Simulation summary

HSE06 gives magnesium at the indium position in Bi₃In₅S₁₂ [C2/m, monoclinic] (2c site (0, 0, 0.5)) a transition level above valence band (+1/-1) of 0.15 eV and a transition level below conduction band (+1/-1) of 1.94 eV.
HSE06 predicts that oxygen in an interstitial position complexed with boron at the silicon position in zinc-blende SiGe (ordered alloy) (remark: at or just beyond a band edge in HSE06) has a transition level above valence band (+1/-1) of -0.07 eV and a transition level below conduction band (+1/-1) of 1.16 eV.
r2SCAN with HSE06 band edges gives terbium at the magnesium position in MgCrO₄ [Cmcm, orthorhombic] (remark: further charges may be stable; 4f levels left out) a transition level above valence band (+1/0) of 2.50 eV and a transition level below conduction band (+1/0) of 1.28 eV.
HSE06 gives hydrogen in an interstitial position in MgCdTe₂ [Pmc2₁, orthorhombic] a transition level above valence band (+1/-1) of 1.34 eV and a transition level below conduction band (+1/-1) of 1.08 eV.
HSE06 predicts that the gallium self-interstitial in Ga₄TiO₈ [C2/m, monoclinic] has a transition level above valence band (+3/+1) of 3.21 eV and a transition level below conduction band (+3/+1) of 1.05 eV.
HSE06 predicts that Li on Mg's site in wurtzite-derived Mg2SbN3 [Cmc21] (remark: further charges may be stable) has a transition level above valence band (+1/-1) of 0.97 eV and a transition level below conduction band (+1/-1) of 1.73 eV.
HSE06 predicts that magnesium at the lanthanum position in La₃YO₆ [R3̄, rhombohedral] has a transition level above valence band (+2/+1) of 0.63 eV, a transition level below conduction band (+2/+1) of 4.75 eV, a transition level above valence band (+1/-1) of 1.23 eV and a transition level below conduction band (+1/-1) of 4.15 eV.
HSE06 predicts that chlorine at the sulfur position in Sc₂S₃ [Fddd, orthorhombic] (Wyckoff 16e, x = 0.37, y = 0.12, z = 0.12) (remark: further charges may be stable) has a transition level above valence band (+1/0) of 1.97 eV and a transition level below conduction band (+1/0) of 0.02 eV.
r2SCAN gives interstitial O next to interstitial O in HfZrO4 [Pc] (an ordered alloy) (remark: O_i–O_i(-4) may not be converged) a transition level above valence band (0/-4) of 1.35 eV.
r2SCAN+rVV10 with HSE06 band edges predicts that Sn on In's site in In3AlAs4 [P-43m] (remark: further charges may be stable) has a transition level above valence band (+1/0) of 1.03 eV and a transition level below conduction band (+1/0) of 0.01 eV.
DD-RSH-CAM predicts that carbon at the arsenic position in K₂LiInAs₂ [Cmce, orthorhombic] (Wyckoff 8e, x = 0.25, y = 0.4, z = 0.25) has a transition level above valence band (+1/0) of 0.46 eV, a transition level below conduction band (+1/0) of 1.26 eV, a transition level above valence band (0/-1) of 1.03 eV and a transition level below conduction band (0/-1) of 0.70 eV.
HSE06 gives nitrogen at the oxygen position in WSb₂O₆ [P1̄, triclinic] (Wyckoff 2i, at 0.02 0.74 0.94 in direct coordinates) a transition level above valence band (+3/+2) of 0.29 eV and a transition level below conduction band (+3/+2) of 2.15 eV.
HSE06 predicts that neodymium at the zinc position in Zn₂Sn₂AsP₃ [C2, monoclinic] (remark: 4f levels left out) has a transition level above valence band (+1/0) of 1.39 eV and a transition level below conduction band (+1/0) of 0.00 eV.
r2SCAN predicts that Al on Hf's site next to F on O's site in monoclinic HfO2 [P21/c] has a transition level above valence band (+1/0) of -0.23 eV.
r2SCAN+rVV10 with HSE06 band edges gives a vacancy on the bismuth sublattice in BiIn₃S₄ [Cc, monoclinic] (remark: further charges may be stable) a transition level above valence band (+1/-1) of 0.99 eV and a transition level below conduction band (+1/-1) of 0.21 eV.
r2SCAN with HSE06 band edges gives hydrogen in an interstitial position in Na₂Ba₂UO₂S₄ [P1̄, triclinic] a transition level above valence band (+1/0) of 1.35 eV and a transition level below conduction band (+1/0) of 1.20 eV.